[r2SCAN-L] Al2Cu in Pmmm (remark: doubtful: it relaxed to a cell whose proportions differ from the given one's by over 8%): unit-cell volume (Z = 2) = 85.14 Å³
[r²SCAN] SrCu2GeAs in I4mm: unit-cell volume (10 atoms) = 185.0 Å³
[GGA-PBEsol] LaScTa2O8 in Cm: unit-cell volume = 318.8 Å³, number of atoms in the cell = 24
[SevenNet-l3i5 (machine-learned potential)] Co₂La₄Mg₃ in P2/m, #10: cell volume V (Z = 1) = 243.4 Å³